Simulation summary

1. AgZr₂ (I4/mmm), ε_biax = +1.5% in the (001) plane, all other strains zero: DFT-PBEsol resistivity–mean free path product in the basal plane 16.86 10⁻¹⁶ Ω m², ρ_0λ along c 14.05 10⁻¹⁶ Ω m², E(ε) − E(0) 6.237 meV/atom, mean in-plane stress σ_∥ (positive = tensile) 3.240 GPa
2. TaTiGe₂ (P4mm), constrained to the TiMoGe₂ lattice: DFT-PBEsol resistivity–mean free path product in the basal plane 7.559 10⁻¹⁶ Ω m², ρ_0λ along c 18.20 10⁻¹⁶ Ω m²
3. V₂ZrC₃ (I4/mmm): DFT-PBEsol resistivity–mean free path product in the basal plane 8.911 10⁻¹⁶ Ω m², ρ_0λ along c 8.289 10⁻¹⁶ Ω m², Poisson's ratio (Hill) 0.223, longitudinal wave velocity of the polycrystalline aggregate 9.089 km s⁻¹, speed of sound (shear waves, polycrystal) 5.430 km s⁻¹, Debye temperature from elastic constants 825.6 K
4. NbTaC (P3̄m1), 2:2 superlattice: DFT-PBEsol resistivity–mean free path product in the basal plane 27.42 10⁻¹⁶ Ω m², ρ_0λ along c 26.67 10⁻¹⁶ Ω m², Poisson's ratio (Hill) 0.302, longitudinal wave velocity of the polycrystalline aggregate 5.939 km s⁻¹, speed of sound (shear waves, polycrystal) 3.164 km s⁻¹, Debye temperature from elastic constants 439.7 K
5. Al (Fm-3m), -1.5% biaxial strain in the (001) plane: PBE+D4 resistivity–mean free path product in the basal plane 5.236 10⁻¹⁶ Ω m², ρ_0λ along c 4.933 10⁻¹⁶ Ω m²
6. fluorite-type In₂Au, under biaxial strain of -0.8% in the (001) plane: DFT-PBEsol resistivity–mean free path product in the basal plane 11.37 10⁻¹⁶ Ω m², ρ_0λ along c 10.76 10⁻¹⁶ Ω m², E(ε) − E(0) 0.184 meV/atom, mean in-plane stress σ_∥ (positive = tensile) -0.419 GPa
7. fluorite-type LaH₂, under biaxial strain of -1.5% in the (001) plane: DFT-r2SCAN resistivity–mean free path product in the basal plane 16.80 10⁻¹⁶ Ω m², ρ_0λ along c 17.86 10⁻¹⁶ Ω m², E(ε) − E(0) 2.024 meV/atom, mean in-plane stress σ_∥ (positive = tensile) -1.421 GPa
8. fcc Ag, under biaxial strain of -2% in the (001) plane: DFT-PBEsol resistivity–mean free path product in the basal plane 8.351 10⁻¹⁶ Ω m², ρ_0λ along c 8.268 10⁻¹⁶ Ω m², mean in-plane stress σ_∥ (positive = tensile) -2.091 GPa
9. Zr₂CN (R3m): DFT-r2SCAN resistivity–mean free path product in the basal plane 17.64 10⁻¹⁶ Ω m², ρ_0λ along c 15.43 10⁻¹⁶ Ω m²
10. TiNb2C3 (P-3m1): DFT-PBEsol resistivity–mean free path product in the basal plane 9.306 10⁻¹⁶ Ω m², ρ_0λ along c 8.709 10⁻¹⁶ Ω m², Poisson's ratio (Hill) 0.216, longitudinal wave velocity of the polycrystalline aggregate 9.122 km s⁻¹, speed of sound (shear waves, polycrystal) 5.489 km s⁻¹, Debye temperature from elastic constants 821.2 K